ScVAu4 (P4/mmm, #123)
functional: r2SCAN meta-GGA
unit cell volume: 104.8 Å³
number of atoms in the cell: 6

Ra2HCl2F (P4/nmm, #129)
functional: r2SCAN meta-GGA
volume of the conventional unit cell (12 atoms): 306.4 Å³

alpha-ZrNI (Pmmn, #59)
functional: rev-vdW-DF2
cell volume: 145.7 Å³
number of atoms in the cell: 6

VMn2GaO6 (R3, #146)
functional: CHGNet 0.3.0 (machine-learned potential)
unit-cell volume (hexagonal axes, 30 atoms): 322.5 Å³